DFT results

Compound  Space group  System  Functional  Surface energy [J/m²]
calcium copper phosphide (CaCu$_4$P$_3$)  P4/mmm  (102) facet  DFT (r2SCAN)  0.7